Computed values

We ran r2SCAN+rVV10 on a-Y0.79Al0.16La0.05O1.5 (remark: a learned potential made the glass) and found that its harmonic cV at 100 K is 0.194 J/g·K, its harmonic cV at 150 K is 0.297 J/g·K, its harmonic cV at 200 K is 0.373 J/g·K, its harmonic cV at 250 K is 0.426 J/g·K, its harmonic cV at 300 K is 0.464 J/g·K and its harmonic cV at 400 K is 0.510 J/g·K. When a Zn-for-Ga substitution next to the Be interstitial (Zn_Ga–Be_i) in gallium(III) nitride is calculated with HSE06 hybrid DFT, the association energy for p-type limit, EF = Ev (> 0 is attractive) is 1.13 eV, the association energy for EF = Ev + Eg/2 (> 0 is attractive) is 1.47 eV, the association energy for n-type limit, EF = Ec (> 0 is attractive) is 1.47 eV and the association energy for neutral pair from neutral constituents (> 0 is attractive) is 4.33 eV. We ran r2SCAN+rVV10 with HSE06 band edges on an YOF(0001) (R-3m)/Y2GeO5(20-1) (C2/c) stack and found that its valence band offset (YOF relative to Y2GeO5) is -0.52 eV and its conduction band offset (YOF relative to Y2GeO5) is 0.28 eV. We ran r2SCAN meta-GGA on the Pt/AlGaAs2(001) contact and found that its interfacial energy is -1.31 J/m2. We ran r2SCAN meta-GGA on RaCuCmO2(BO3) (space group No. 100) and found that its volume per atom is 13.1 A^3/atom. When Y3Au7Al4 (space group No. 12) is calculated with r2SCAN meta-GGA, the unscreened plasma energy of the conduction electrons is 3.69 eV, the lowest unscreened intraband plasma energy over electric-field directions is 2.97 eV, the lowest plasmon excitation energy is 12.94 eV, the −ε′/ε″ (633 nm) is 0.39, the total solar absorptance of an opaque surface is 37 % and the T_lum (film thickness 10 nm) is 28 %. When SrMg2Ag2 (space group No. 139) is calculated with r2SCAN meta-GGA, the ρ × λ (worst axis) is 15.0 ×10⁻¹⁶ Ω m². We ran DFT (PBEsol) on Y8Rh5C12 (space group No. 12) and found that its ⟨v_F²⟩^(1/2) is 0.37 ×10⁶ m/s, its ħω_ln is 13 meV, its ħω̄_2 is 31 meV, its λ⟨(ħω)²⟩ is 460 meV², its energy below which phonons contribute 50% of the EPC constant λ is 11 meV and its maximum phonon energy is 200 meV.